## Ba2InGeSe5 in #36
r2SCAN+rVV10 results
plasma frequency: 1.53 eV
rms Fermi velocity: 3.31 ×10⁵ m/s
resistivity times mean free path: 74.1 ×10⁻¹⁶ Ω m²
lowest plasma frequency: 0.23 eV
highest plasma frequency: 2.04 eV
resistivity times mean free path along best axis: 49.5 ×10⁻¹⁶ Ω m²

## LaCo2Ga5 in #71
r2SCAN meta-GGA results
plasma frequency: 3.15 eV
rms Fermi velocity: 3.58 ×10⁵ m/s
resistivity times mean free path: 19.1 ×10⁻¹⁶ Ω m²
lowest plasma frequency: 2.76 eV
highest plasma frequency: 3.33 eV
resistivity times mean free path along best axis: 16.8 ×10⁻¹⁶ Ω m²

## Ca3NiGa3Si2 in #189
r2SCAN meta-GGA results
plasma frequency: 3.41 eV
rms Fermi velocity: 5.42 ×10⁵ m/s
resistivity times mean free path: 25.1 ×10⁻¹⁶ Ω m²
lowest plasma frequency: 2.82 eV
highest plasma frequency: 3.66 eV
resistivity times mean free path along best axis: 23.1 ×10⁻¹⁶ Ω m²

## Sr2PdZn7 in P-4m2
r2SCAN meta-GGA results
plasma frequency: 5.31 eV
rms Fermi velocity: 6.77 ×10⁵ m/s
resistivity times mean free path: 12.6 ×10⁻¹⁶ Ω m²
lowest plasma frequency: 4.33 eV
highest plasma frequency: 5.73 eV
resistivity times mean free path along best axis: 10.5 ×10⁻¹⁶ Ω m²

## Ni2RhZn2 in #12
r2SCAN meta-GGA results
plasma frequency: 4.41 eV
rms Fermi velocity: 3.61 ×10⁵ m/s
resistivity times mean free path: 11.1 ×10⁻¹⁶ Ω m²
lowest plasma frequency: 3.44 eV
highest plasma frequency: 5.45 eV
resistivity times mean free path along best axis: 8.45 ×10⁻¹⁶ Ω m²

## Pt3AuB in C2/m
r2SCAN meta-GGA results
plasma frequency: 5.91 eV
rms Fermi velocity: 8.04 ×10⁵ m/s
resistivity times mean free path: 12.0 ×10⁻¹⁶ Ω m²
lowest plasma frequency: 5.28 eV
highest plasma frequency: 6.29 eV
resistivity times mean free path along best axis: 10.5 ×10⁻¹⁶ Ω m²

## Ti3FeAs2 in #115
r2SCAN meta-GGA results
plasma frequency: 2.11 eV
rms Fermi velocity: 1.94 ×10⁵ m/s
resistivity times mean free path: 23.6 ×10⁻¹⁶ Ω m²
lowest plasma frequency: 1.94 eV
highest plasma frequency: 2.19 eV
resistivity times mean free path along best axis: 21.9 ×10⁻¹⁶ Ω m²

## Ba2Pt6InAs in #166
r2SCAN meta-GGA results
plasma frequency: 2.70 eV
rms Fermi velocity: 3.41 ×10⁵ m/s
resistivity times mean free path: 29.5 ×10⁻¹⁶ Ω m²
lowest plasma frequency: 1.43 eV
highest plasma frequency: 3.14 eV
resistivity times mean free path along best axis: 22.0 ×10⁻¹⁶ Ω m²